Calculated properties

Within DFT-r2SCAN, NbW3 (space group Immm) is found to have a total EPC strength λ of 0.175 and an electron mean free path λ (300 K) of 26.26 nm.
Within DFT-r2SCAN, PdScF₆ (space group P-1) is found to have a magnetization M of 0.00 μB/atom.